Calculated properties

[PET-MAD-S 1.6 (machine-learned potential)] Zn₃CdBe₄S₈ (space group P3m1): frequency of the lowest Γ-point optical mode (negative values denote imaginary frequencies) = 34.17 cm^-1, average κL at 300 K = 13.63 W/m-K, κ_lat ⊥ c at 300 K = 16.67 W/m-K, lattice thermal conductivity parallel to c (300 K) = 7.549 W/m-K, direction-averaged lattice contribution to the thermal conductivity at 300 K with every element isotopically pure = 14.38 W/m-K
[HSE] Sc₂SbO₂ (space group I4/mmm): frequency of the lowest Γ-point optical mode (negative values denote imaginary frequencies) = 59.49 cm^-1
[r²SCAN+D3(BJ)] BiSbSTeSe (space group Cm), +2% biaxial strain in the (100) plane: frequency of the lowest Γ-point optical mode (negative values denote imaginary frequencies) = -45.68 cm^-1
[GGA-PBEsol] PbSWO₆ (space group P3): frequency of the lowest Γ-point optical mode (negative values denote imaginary frequencies) = 72.39 cm^-1, mean clamped-ion dielectric constant = 4.323, polarization-averaged long-wavelength refractive index = 2.079, ne − no = -0.260
[r²SCAN] B₅Bi₂As₂Sb (space group R3m), (0001) biaxial strain, ε = -1%: frequency of the lowest Γ-point optical mode (negative values denote imaginary frequencies) = 51.78 cm^-1
[GGA-PBEsol] ZnCuYLa (space group F4̄3m): frequency of the lowest Γ-point optical mode (negative values denote imaginary frequencies) = 75.63 cm^-1
[r²SCAN+D3(BJ)] MoTi₂S₅Se (space group Cm): frequency of the lowest Γ-point optical mode (negative values denote imaginary frequencies) = 90.52 cm^-1
[PET-OMat-S (machine-learned potential)] RuRhCo (space group Pmm2): frequency of the lowest Γ-point optical mode (negative values denote imaginary frequencies) = 90.54 cm^-1